DFT results

W2Ir5Pt in Amm2 | r²SCAN | total DOS at the Fermi energy calculated with SOC 0.63 per eV per atom | atomization energy per atom with SOC 6.83 eV per atom
La₉CSb₅O₄ in P4/n | r2SCAN+rVV10 | total DOS at the Fermi energy calculated with SOC 0.11 per eV per atom
Ca₆IrPt in P3̄1c | r²SCAN | total DOS at the Fermi energy calculated with SOC 0.50 per eV per atom | atomization energy per atom with SOC 3.41 eV per atom
Y₂Rh₅SnB₂ in P4/mbm | r²SCAN | total DOS at the Fermi energy calculated with SOC 0.20 per eV per atom
LiAmO2 in Pnma | r²SCAN | total DOS at the Fermi energy calculated with SOC 0.54 per eV per atom
Y₄PtTe₂S in P2/m | r2SCAN+rVV10 | total DOS at the Fermi energy calculated with SOC 0.49 per eV per atom
RuPtIn₂ in P4/mmm | r²SCAN | total DOS at the Fermi energy calculated with SOC 0.26 per eV per atom
Tl3Cr2PuSe6 in C2/m | r2SCAN+rVV10 | total DOS at the Fermi energy calculated with SOC 0.36 per eV per atom
Cr₃Ir₅ in Amm2 | r²SCAN | total DOS at the Fermi energy calculated with SOC 0.65 per eV per atom | atomization energy per atom with SOC 5.54 eV per atom
Sr2MgPt4Sb3 in P-4m2 | r²SCAN | total DOS at the Fermi energy calculated with SOC 0.41 per eV per atom
MgPtAl₄ in Cmcm | r²SCAN | total DOS at the Fermi energy calculated with SOC 0.29 per eV per atom | atomization energy per atom with SOC 4.01 eV per atom
LaYPdPt in Amm2 | r²SCAN | total DOS at the Fermi energy calculated with SOC 0.63 per eV per atom
LuPb₂ in I4/mmm | r²SCAN | total DOS at the Fermi energy calculated with SOC 0.81 per eV per atom
Sr₂IrSbN in P4/mmm | r2SCAN+rVV10 | total DOS at the Fermi energy calculated with SOC 0.42 per eV per atom
Cu₂Au₇Al₂ in Immm | r²SCAN | total DOS at the Fermi energy calculated with SOC 0.27 per eV per atom
TaCo₂Ir in P4/mmm | r²SCAN | total DOS at the Fermi energy calculated with SOC 0.57 per eV per atom | atomization energy per atom with SOC 6.11 eV per atom